Compound  Symmetry  System  Theory  Remark  Result
CaTiO3/LaGaO3 heterostructure on LaAlO3(001)  -  -  a dielectric-dependent hybrid + SOC  -  valence band lineup (first layer measured from the second layer) -0.027 eV; computed bandgap of the first layer 3.935 eV; computed bandgap of the second layer 5.348 eV
ZnGa3ON3  #1  -  r2SCAN + SOC  -  Seebeck coefficient S of the undoped material at 900 K -748 μV/K
Ra2VCl6  P21/c  -  r2SCAN+U+rVV10  -  first-neighbor distance r(V–Cl) 2.46 Å; first-neighbor distance r(Ra–Cl) 3.25 Å
calcium nickel silicide Ca2Ni12Si7  #174  -  r2SCAN  -  partial DOS of Ca 3d states at E_F per eV and Ca atom 0.51; partial DOS of Ni 3d states at E_F per eV and Ni atom 0.57; partial DOS of Si 3p states at E_F per eV and Si atom 0.39
sodium niobium nitride NaNbN2  #166  -  r2SCAN  -  first-neighbor distance r(Nb–N) 2.11 Å; first-neighbor distance r(Na–N) 2.50 Å
intermetallic Zr6Ru5Pd  #71  (001) facet, t_film = 20.7 Å  vdW-DF3-opt2  -  work function 4.32 eV
PtTeS  P3m1  -  r2SCAN+rVV10  -  mean imaginary part of the interband dielectric function from 800 to 2500 nm 29
film of cubic Ir (111) on cubic BaTe (100)  -  -  r2SCAN+rVV10 with HSE06 band edges  this method failed a lab check: a barrier's change between two metals on one substrate  n-type Schottky barrier height 0.538 eV; p-type Schottky barrier height 1.51 eV
La2Os2Ge2C  #12  -  r2SCAN  -  electric field gradient (EFG) V_zz at lanthanum nuclei 5.16 ×10²¹ V/m²; quadrupole asymmetry parameter for lanthanum 0.13; La quadrupolar coupling magnitude 25.7 MHz; highest NQR transition frequency for La 5.50 MHz; electric field gradient (EFG) V_zz at germanium nuclei 9.82 ×10²¹ V/m²; quadrupole asymmetry parameter for germanium 0.40
magnesium cadmium sulfide MgCd4S5  #160  Mg-site vacancy  r2SCAN+rVV10 with HSE06 band edges  further charges may be stable  unpaired electron count at charge +2 0.00; unpaired electron count at charge -1 1; unpaired electron count at charge -2 0.00
gallium zirconium nitride GaZr6N4  #63  -  r2SCAN  -  first-neighbor distance r(Zr–N) 2.21 Å; first-neighbor distance r(Ga–Zr) 2.70 Å
ScBr2I  #12  under biaxial strain of -1.2% in the (001) plane  HSE06+D3  -  conduction-band effective mass 1.15 mₑ